Simulation summary

PET-OMAD-S (machine-learned potential) gives Ga₂STe₂ (space group Imm2, no. 44) a unit-cell volume (Z = 2) of 276.9 Å³.
DFT-PBE gives α-TeO₂ a unit-cell volume (12 atoms) of 190.2 Å³.
DFT (r2SCAN) gives NaCu4Te2Se (space group R3m) a unit-cell volume (hexagonal axes, 24 atoms) of 501.4 Å³.
DFT-PBE gives Zr₃SiO₈ (space group P2/m, no. 10) a unit-cell volume of 141.8 Å³ and a number of atoms in the cell of 12.
r²SCAN+rVV10 predicts that CrTiO₂(OH)₃ (space group Cm, no. 8) has a unit-cell volume (Z = 4) of 360.0 Å³.
SevenNet-l3i5 (machine-learned potential) predicts that InAl₅As₃P₃ (space group P3m1, no. 156) has a unit-cell volume of 275.1 Å³ and a number of atoms in the cell of 12.
revTPSS predicts that W₃NbC₄ (space group P-6m2, no. 187) has a unit-cell volume (Z = 1) of 85.11 Å³ and a volume per atom of 10.64 Å³.
DFT (r2SCAN) gives CaY₂Cu₆ (space group P6/mmm, no. 191) a unit-cell volume (9 atoms) of 166.6 Å³.
r²SCAN+rVV10 predicts that C11H9FN2O5 (space group P-1) has a unit-cell volume of 542.6 Å³ and a number of atoms in the cell of 56.
DFT (r2SCAN) predicts that Ti₂FePtSb₂ (space group I-42d, no. 122) has a unit-cell volume of 439.0 Å³ and a number of atoms in the cell of 24.
optB88-vdW predicts that 2H-WSe₂ has a unit-cell volume (6 atoms) of 128.0 Å³.
DFT (r2SCAN) predicts that ScTiO (space group P4/nmm) has a unit-cell volume of 80.04 Å³ and a number of formula units Z of 2.
DFT-PBE predicts that MoN (space group P6₃/mmc, no. 194) has a unit-cell volume (Z = 4) of 80.71 Å³.
hybrid DFT (HSE06) predicts that Ag₂HgGeSe₄ (space group I-42m, no. 121) has a unit-cell volume (16 atoms) of 370.3 Å³.
HSEsol gives Ca₃MgSe₄ (space group P4/mmm, no. 123) a unit-cell volume of 193.7 Å³, a number of formula units Z of 1 and a volume per atom of 24.21 Å³.
DFT (r2SCAN) predicts that NaLa5H5S4 (space group R3m) has a unit-cell volume (hexagonal axes, 45 atoms) of 899.5 Å³.
DFT (r2SCAN) gives KLi2As (space group R-3m) a unit-cell volume (hexagonal axes) of 282.1 Å³ and a number of formula units Z of 3.
DFT (r2SCAN) gives hexagonal BaVSe₃ a unit-cell volume of 254.4 Å³, a number of formula units Z of 2 and a volume per atom of 25.44 Å³.
DFT-PBEsol gives InGaP2 (space group R-3m) a unit-cell volume (hexagonal axes) of 220.2 Å³, a number of atoms in the cell of 12 and a volume per atom of 18.35 Å³.
MACE-MPA-0 (machine-learned potential) predicts that CuAu₅In₂ (space group Pmm2, no. 25) has a unit-cell volume of 146.4 Å³ and a number of formula units Z of 1.
PET-OMAD-S (machine-learned potential) predicts that Sc₄AsS₄ (space group C2/m, no. 12) has a unit-cell volume of 355.4 Å³, a number of formula units Z of 2 and a volume per atom of 19.74 Å³.
DFT (r2SCAN) predicts that Ga₂SiO₅ (space group Pnma, no. 62) has a unit-cell volume of 360.0 Å³ and a number of formula units Z of 4.
r²SCAN+rVV10 gives AgSnCl7 (space group C2/m) a unit-cell volume of 916.6 Å³, a number of formula units Z of 4 and a volume per atom of 25.46 Å³.
DFT (r2SCAN) predicts that Sc2Mo (space group Cmme) has a unit-cell volume of 255.0 Å³ and a number of formula units Z of 4.